Computed values

crystal  method  remark  cross-plane DC dielectric constant of the film
Fm-3m MgO(100) on P63/mmc Co(0001)  r2SCAN+rVV10  this method missed its lab check  9.81